Computed values

CoSc2 in No. 140 | DFT (r2SCAN) | net magnetic moment: 0.00 μB/formula unit
α-molybdenum digermanide | DFT (r2SCAN) | net moment per formula unit: 0.00 μB
In2GeSe in No. 122 | hybrid DFT (HSE06) | net magnetic moment: 0.00 μB per formula unit
thallium tin trichloride (TlSnCl3) in No. 62 | DFT-PBE | net moment: 0.00 μB/formula unit
Cu6LiO8F in No. 160 | DFT (r2SCAN) | magnetic moment: 2.00 μB/formula unit
Na2La2ZnO5 in P3m1 | hybrid DFT (HSE06) | total spin moment: 0.00 μB/formula unit
FePbO3 in No. 221 | MS-B86bl | total spin moment: 3.64 μB per formula unit
FeCo2Pd5 in Pm | PW91 (remark: another spin order may be lower) | total magnetic moment per formula unit: 8.20 μB
ReWTe4 in No. 187 | DFT (r2SCAN) (remark: another spin order may be lower) | M_tot per f.u.: 0.95 μ_B
Al4Y15N12 in No. 176 | DFT (r2SCAN) | net magnetic moment: 0.00 μB per formula unit
FeMn2K2S4 in No. 37 | DFT-PBE | magnetic moment: 4.00 μB/formula unit
CeMgN2 in R-3m | DFT (r2SCAN) | total spin moment: 0.00 μB/formula unit
Sc2B3C in No. 191 | DFT-PBEsol | total spin moment per formula unit: 0.00 μB
ferric arsenate (FeAsO4) in No. 216 | r²SCAN+U | magnetic moment per formula unit: 0.00 μB
AlAuMg2O4 in No. 10 | r²SCAN+rVV10 | total magnetic moment: 0.00 μB per formula unit
CdCuCsSe2 in No. 66 | r²SCAN+rVV10 | net moment: 0.00 μB/formula unit
CdAl2Co4Mn in No. 47 | AM05 (remark: another spin order may be lower) | net magnetic moment: 4.29 μB per formula unit
AlAgSi2As2P2 in No. 81 | DFT (r2SCAN) | magnetic moment: 0.00 μB/formula unit
Sc2NiSe5 in No. 12 | r²SCAN+rVV10 | net magnetic moment: 0.00 μB per formula unit
NaMnCrCl6 in P-31c | DFT-PBE | magnetic moment per formula unit: 8.00 μB
Cu3HoI6 in No. 31 | DFT (r2SCAN) (remark: 4f moments left out) | magnetic moment: 0.00 μB/formula unit
PdNdGe2 in No. 63 | MS0 (remark: another spin order may be lower) | magnetic moment: 3.20 μB per formula unit
MoV5N6 in No. 189 | DFT (r2SCAN) | M_tot per f.u.: 0.00 μ_B
KPd2O3 in R-3m | DFT (r2SCAN) | net magnetic moment: 0.00 μB per formula unit